[r²SCAN] NaSc4F12 in I4/mmm: convex hull distance ΔE_hull = 39 meV per atom, cohesive energy = 5.63 eV/atom, electronic DOS g(EF) = 0.28 per eV per atom, unrenormalized Sommerfeld coefficient γ0 = 11.2 mJ/(mol K²), calculated density = 2.81 g/cm³
[r²SCAN] La5YN4 in C2/m: convex hull distance ΔE_hull = 65 meV per atom, cohesive energy = 5.55 eV/atom, electronic DOS g(EF) = 0.44 per eV per atom, unrenormalized Sommerfeld coefficient γ0 = 10.3 mJ/(mol K²), calculated density = 6.42 g/cm³
[r2SCAN+rVV10] Ra4TeI5 in Immm: convex hull distance ΔE_hull = 87 meV per atom, cohesive energy = 3.51 eV/atom, electronic DOS g(EF) = 0.34 per eV per atom, unrenormalized Sommerfeld coefficient γ0 = 8.1 mJ/(mol K²), calculated density = 5.50 g/cm³, energy of formation including the spin-orbit interaction = -1.846 eV/atom
[r²SCAN] SrPt2GeSi in P4/nmm: convex hull distance ΔE_hull = 11 meV per atom, cohesive energy = 5.26 eV/atom, electronic DOS g(EF) = 0.44 per eV per atom, unrenormalized Sommerfeld coefficient γ0 = 5.15 mJ/(mol K²), calculated density = 10.13 g/cm³, energy of formation including the spin-orbit interaction = -0.899 eV/atom